Computed values

1. monoclinic Y<sub>3</sub>ScAl<sub>4</sub>O<sub>12</sub> (space group Pm): MACE-MPA-0 (machine-learned potential) shear modulus (VRH average) 111.1 GPa, Young's modulus (Voigt–Reuss–Hill average) 279.3 GPa, VRH Poisson's ratio 0.257, polycrystalline longitudinal elastic wave velocity v<sub>l</sub> 8.286 km s⁻¹, v<sub>t</sub> (polycrystal) 4.741 km s⁻¹, θ<sub>D</sub> from the mean sound velocity 721.5 K
2. film of Be(0001) on Mo-terminated MoB<sub>2</sub>(0001): r2SCAN+rVV10 interfacial cleavage energy 4.46 J m-2, effective work of adhesion min(W<sub>sep</sub>, 2γ_metal) 3.99 J m-2, equilibrium contact angle 0 °, interlayer distance at the interface 1.91 Å
3. double perovskite Ca<sub>3</sub>WO<sub>6</sub>, neutral vacant O site, site 4e at 0.26 0.73 0.43, O-rich: r²SCAN formation energy of the unrelaxed defect 6.70 eV, ΔM<sub>tot</sub> 0.0 Bohr magnetons
4. Co2Rh (space group C2/m): r²SCAN second-order elastic constant C<sub>11</sub> 318 GPa, second-order elastic constant C<sub>12</sub> 137 GPa, second-order elastic constant C<sub>13</sub> 176 GPa, second-order elastic constant C<sub>22</sub> 258 GPa, second-order elastic constant C<sub>23</sub> 200 GPa, second-order elastic constant C<sub>33</sub> 330 GPa